r²SCAN run on KZn2Ge2 (I4/mmm, #139) finished: ⟨q_Bader⟩(K) = 0.73 e, ⟨q_Bader⟩(Zn) = 0.22 e, ⟨q_Bader⟩(Ge) = -0.58 e
r²SCAN run on SmTl (Pm-3m, #221) finished: ⟨q_Bader⟩(Sm) = 1.27 e, ⟨q_Bader⟩(Tl) = -1.27 e
r²SCAN run on Na3Fe2S4 (Pnma, #62) finished: ⟨q_Bader⟩(Na) = 0.87 e, ⟨q_Bader⟩(Fe) = 1.07 e, ⟨q_Bader⟩(S) = -1.19 e
r2SCAN+rVV10 run on C21H14BrNO (P-1, #2) finished: ⟨q_Bader⟩(C) = 0.09 e, ⟨q_Bader⟩(H) = 0.06 e, ⟨q_Bader⟩(O) = -1.19 e, ⟨q_Bader⟩(N) = -1.34 e, ⟨q_Bader⟩(Br) = -0.08 e
r²SCAN run on BaLa2Ru (R-3m, #166) finished: ⟨q_Bader⟩(Ba) = 0.18 e, ⟨q_Bader⟩(La) = 0.85 e, ⟨q_Bader⟩(Ru) = -1.87 e
r²SCAN run on Rh2VGe (Pmmn, #59) finished: ⟨q_Bader⟩(Rh) = -0.64 e, ⟨q_Bader⟩(V) = 1.21 e, ⟨q_Bader⟩(Ge) = 0.08 e
r2SCAN+U run on Ca2FeAl2Si4BO16 (P-1, #2) finished: ⟨q_Bader⟩(Ca) = 1.64 e, ⟨q_Bader⟩(Fe) = 1.99 e, ⟨q_Bader⟩(Al) = 2.60 e, ⟨q_Bader⟩(Si) = 3.33 e, ⟨q_Bader⟩(B) = 2.44 e, ⟨q_Bader⟩(O) = -1.64 e
r²SCAN run on K3Sr(PO4)2 (C2/m, #12) finished: ⟨q_Bader⟩(K) = 0.87 e, ⟨q_Bader⟩(Sr) = 1.67 e, ⟨q_Bader⟩(P) = 3.86 e, ⟨q_Bader⟩(O) = -1.50 e
r²SCAN run on La8CoRuPd2 (P2/m, #10) finished: ⟨q_Bader⟩(La) = 0.93 e, ⟨q_Bader⟩(Co) = -1.79 e, ⟨q_Bader⟩(Ru) = -2.03 e, ⟨q_Bader⟩(Pd) = -1.82 e
r2SCAN+rVV10 run on La2InGaSe5 (Cmc2_1, #36) finished: ⟨q_Bader⟩(La) = 1.82 e, ⟨q_Bader⟩(In) = 0.62 e, ⟨q_Bader⟩(Ga) = 1.04 e, ⟨q_Bader⟩(Se) = -1.06 e
r2SCAN+rVV10 run on MgHgSn2As4 (I-4) finished: ⟨q_Bader⟩(Mg) = 1.59 e, ⟨q_Bader⟩(Hg) = 0.13 e, ⟨q_Bader⟩(Sn) = 0.84 e, ⟨q_Bader⟩(As) = -0.85 e
r²SCAN run on SrCaLa2Ir (P4/mmm, #123) finished: ⟨q_Bader⟩(Sr) = 0.66 e, ⟨q_Bader⟩(Ca) = 1.21 e, ⟨q_Bader⟩(La) = 0.42 e, ⟨q_Bader⟩(Ir) = -2.72 e
r²SCAN run on Ti4VRu5 (P4/mmm, #123) finished: ⟨q_Bader⟩(Ti) = 1.45 e, ⟨q_Bader⟩(V) = 1.10 e, ⟨q_Bader⟩(Ru) = -1.38 e
r²SCAN run on Ir2GeSb (Pmc2_1, #26) finished: ⟨q_Bader⟩(Ir) = -0.68 e, ⟨q_Bader⟩(Ge) = 0.59 e, ⟨q_Bader⟩(Sb) = 0.77 e
r²SCAN run on Sr3CaRh8 (R3m) finished: ⟨q_Bader⟩(Sr) = 1.28 e, ⟨q_Bader⟩(Ca) = 1.35 e, ⟨q_Bader⟩(Rh) = -0.65 e
r²SCAN run on thortveitite-type Cu2As2O7 finished: ⟨q_Bader⟩(Cu) = 1.30 e, ⟨q_Bader⟩(As) = 2.89 e, ⟨q_Bader⟩(O) = -1.20 e
r²SCAN run on Ba2PdGa3Al4 (P-4m2) finished: ⟨q_Bader⟩(Ba) = 1.18 e, ⟨q_Bader⟩(Pd) = -1.62 e, ⟨q_Bader⟩(Ga) = -1.38 e, ⟨q_Bader⟩(Al) = 0.85 e
r²SCAN run on Nb4W5 (I4/mmm, #139) finished: ⟨q_Bader⟩(Nb) = 0.45 e, ⟨q_Bader⟩(W) = -0.36 e
r²SCAN run on CsNa3Hg (P2_1/m, #11) finished: ⟨q_Bader⟩(Cs) = 0.52 e, ⟨q_Bader⟩(Na) = 0.46 e, ⟨q_Bader⟩(Hg) = -1.90 e
r²SCAN run on NaBaPdF6 (C2) finished: ⟨q_Bader⟩(Na) = 0.90 e, ⟨q_Bader⟩(Ba) = 1.77 e, ⟨q_Bader⟩(Pd) = 1.61 e, ⟨q_Bader⟩(F) = -0.71 e
r²SCAN run on Y3Sc2Cu3 (Immm, #71) finished: ⟨q_Bader⟩(Y) = 1.42 e, ⟨q_Bader⟩(Cu) = -1.77 e
r²SCAN run on La2Rh4ZnSi3 (P-4m2, #115) finished: ⟨q_Bader⟩(La) = 1.59 e, ⟨q_Bader⟩(Rh) = -1.06 e, ⟨q_Bader⟩(Zn) = 0.23 e, ⟨q_Bader⟩(Si) = 0.27 e
r2SCAN+rVV10 run on Ca6RuSb2 (P-62m) finished: ⟨q_Bader⟩(Ca) = 1.26 e, ⟨q_Bader⟩(Ru) = -3.23 e, ⟨q_Bader⟩(Sb) = -2.17 e
r²SCAN run on Mn2VAl (Fm-3m, #225) finished: ⟨q_Bader⟩(Mn) = -0.48 e, ⟨q_Bader⟩(V) = 0.55 e, ⟨q_Bader⟩(Al) = 0.42 e
r²SCAN run on W2NiB2 (Immm) finished: ⟨q_Bader⟩(W) = 0.91 e, ⟨q_Bader⟩(Ni) = -0.28 e, ⟨q_Bader⟩(B) = -0.77 e
r²SCAN run on Mg3Ag4Sn2 (C2/m, #12) finished: ⟨q_Bader⟩(Mg) = 1.52 e, ⟨q_Bader⟩(Ag) = -0.90 e, ⟨q_Bader⟩(Sn) = -0.48 e
r2SCAN+rVV10 run on C16H16CdO10S (C2, #5) finished: ⟨q_Bader⟩(Cd) = 1.40 e, ⟨q_Bader⟩(H) = 0.23 e, ⟨q_Bader⟩(C) = 0.31 e, ⟨q_Bader⟩(O) = -1.27 e, ⟨q_Bader⟩(S) = 2.67 e
r2SCAN+rVV10 run on C12H8CuN8NiO4 (C2/c, #15) finished: ⟨q_Bader⟩(Cu) = 1.20 e, ⟨q_Bader⟩(Ni) = 1.28 e, ⟨q_Bader⟩(C) = 0.46 e, ⟨q_Bader⟩(O) = -1.24 e, ⟨q_Bader⟩(N) = -0.49 e, ⟨q_Bader⟩(H) = 0.11 e
r²SCAN run on CaMg3Ag (Cmmm, #65) finished: ⟨q_Bader⟩(Ca) = 1.30 e, ⟨q_Bader⟩(Mg) = 0.63 e, ⟨q_Bader⟩(Ag) = -3.20 e
r2SCAN+U run on Rb4NpI7 (C2/m, #12) finished: ⟨q_Bader⟩(Rb) = 0.85 e, ⟨q_Bader⟩(Np) = 1.84 e, ⟨q_Bader⟩(I) = -0.75 e
r²SCAN run on LaNiRhGaSb (P4/nmm) finished: ⟨q_Bader⟩(La) = 1.56 e, ⟨q_Bader⟩(Ni) = -0.35 e, ⟨q_Bader⟩(Rh) = -1.05 e, ⟨q_Bader⟩(Ga) = 0.27 e, ⟨q_Bader⟩(Sb) = -0.44 e
r²SCAN run on SrCa2RhO5 (Immm, #71) finished: ⟨q_Bader⟩(Sr) = 1.62 e, ⟨q_Bader⟩(Ca) = 1.55 e, ⟨q_Bader⟩(Rh) = 1.60 e, ⟨q_Bader⟩(O) = -1.26 e